| Crystal | Space group | Case | Theory | Remark | Result |
|---|---|---|---|---|---|
| NpNi2Ge2 | I4/mmm | - | DFT (r2SCAN) | - | principal EFG component V_zz at the Ni site 0.75 ×10²¹ V/m²; nickel electric field gradient (EFG) asymmetry parameter 0.12; magnitude of C_Q(Ni) 2.94 MHz; highest ν_NQR(Ni) 1.47 MHz; principal EFG component V_zz at the Ge site 9.34 ×10²¹ V/m²; germanium electric field gradient (EFG) asymmetry parameter 0.01 |
| Hf3Fe2Zn | P4/mmm | - | DFT (r2SCAN) | - | density of states at the Fermi energy 0.49 per eV per atom |
| Mg2GeS4 | Pnma | Sb on Ge's site, in the growth that favours it most | r2SCAN with HSE06 band edges | - | formation energy at the VBM for charge state +1 -0.83 eV; formation energy at the VBM for charge state 0 1.22 eV; formation energy at the VBM for charge state -1 3.58 eV |
| VRhPt6 | P4/mmm | - | DFT (r2SCAN) | - | average Bader charge of V 1.43 e; average Bader charge of Rh 0.23 e; average Bader charge of Pt -0.28 e |
| Ra2CrN3 | P-1 | - | DFT (r2SCAN) | - | E_hull 0.0 meV atom⁻¹; atomisation energy per atom 4.36 eV/atom; density 7.83 g/cm^3; formation energy per atom including spin-orbit coupling -0.901 eV/atom |
| NaTl(BF4)2 | P-3 | - | DFT (r2SCAN) | - | Tl 6s orbital occupancy per atom 1.9; centre of gravity of the occupied Tl 6s states with respect to the top of the valence band -0.91 eV; Tl 6p orbital occupancy per atom 0.3; centre of gravity of the occupied Tl 6p states with respect to the top of the valence band -2.91 eV; B 2p orbital occupancy per atom 0.8; centre of gravity of the occupied B 2p states with respect to the top of the valence band -5.17 eV |
| antiperovskite Sr3SnO | Pm-3m | -0.8% uniaxial strain along [001] | SCAN | - | total energy per atom referenced to zero strain 0.850 meV atom⁻¹; uniaxial tensile stress (negative in compression) -0.861 GPa |
| Ti3S3SeTe2 | Cm | on the lattice of Mo3S3SeTe2 | r2SCAN+D3(BJ) | - | calculated bandgap 0.0 eV |
| I-43d Sc4C3(100) on Fm-3m ScN(100) | - | - | r2SCAN+rVV10 | - | shortest interfacial contact distance 2.10 Å |
| RbMgScCl6 | P-31c | at a temperature of 300 K | r2SCAN+rVV10 | - | median phonon mean free path for heat conduction 4.6 nm; median v_g (heat carriers) 2.0 km s⁻¹; median τ_ph (heat carriers) 2.5 ps |
| Hf2CTe | P63/mmc | - | DFT (r2SCAN) | - | B_0 150 GPa |
| C8H24As6BiN2RbS12 | R-3 | - | r2SCAN+rVV10 | - | Rb 4p orbital occupancy per atom 6.0; centre of gravity of the occupied Rb 4p states with respect to the top of the valence band -10.81 eV; Bi 6s orbital occupancy per atom 2.0; centre of gravity of the occupied Bi 6s states with respect to the top of the valence band -9.66 eV; Bi 6p orbital occupancy per atom 1.9; centre of gravity of the occupied Bi 6p states with respect to the top of the valence band -3.24 eV |
| C9H12O4 | P1 | - | r2SCAN+rVV10 | - | E_hull 186 meV atom⁻¹; atomisation energy per atom 4.73 eV/atom; density 1.46 g/cm^3 |
| YNi2Pb | P63/mmc | - | SCAN+rVV10 | doubtful: it includes the strain energy of another functional's geometry | ΔE_f -0.4 eV/atom |
| Sc2InAl3As6 | Pm | - | DFT (r2SCAN) | - | ΔE_f -0.6 eV/atom |
| CdAu2F8 | P4/mcc | at a temperature of 300 K | DFT (r2SCAN) | - | force from third-order IFCs as % of that from second-order IFCs at classical thermal displacements 17; % of heat-carrying phonon scattering from 4ph processes 17; percentage contribution of tunneling to thermal conductivity 19 |
| BaPdPtAl5 | Imm2 | - | DFT (r2SCAN) | - | reflectance at a wavelength of 450 nm 51 %; reflectance at a wavelength of 550 nm 50 %; reflectance at a wavelength of 633 nm 58 %; reflectance at a wavelength of 650 nm 60 % |
| YScIn2O6 | R3 | - | DFT (r2SCAN) | - | stiffness matrix element C15 -6.5 GPa |
| BiScSe2 | R-3m | - | r2SCAN+rVV10 | - | ΔE_f -1.2 eV/atom |
| T′-Nd2CuO4 | I4/mmm | at 300 K | DFT (r2SCAN) | - | force from third-order IFCs as % of that from second-order IFCs at classical thermal displacements 16; % of heat-carrying phonon scattering from 4ph processes 8; percentage contribution of tunneling to thermal conductivity 5 |
| NiTaO4 | I41md | - | r2SCAN+U and HSE06 | - | stiffness matrix element C11 371 GPa; stiffness matrix element C12 33.7 GPa; stiffness matrix element C13 137 GPa; stiffness matrix element C33 380 GPa; stiffness matrix element C44 100 GPa; stiffness matrix element C66 37.7 GPa |
| SiSeS | P21/c | nitrogen substituting for sulfur (N_S), defect formation energy minimized over growth conditions | r2SCAN+rVV10 with HSE06 band edges | - | ΔH_f (E_F = E_VBM + E_g/2) 2.25 eV |
| Ba2Pd2Ga | R-3m | - | r2SCAN+rVV10 | - | ratio of absorption cross-section to particle volume for a small sphere suspended in water at wavelengths of 400 to 700 nm 29 μm²/μm³; ratio of absorption cross-section to particle volume for a small sphere suspended in water at wavelengths of 700 to 1350 nm 8.2 μm²/μm³ |
| orthorhombic platinum silicide (100) deposited on cubic indium arsenide (110) | - | - | r2SCAN+rVV10 | this method failed a lab check: work of separation | interfacial work of separation 1.70 J/m2 |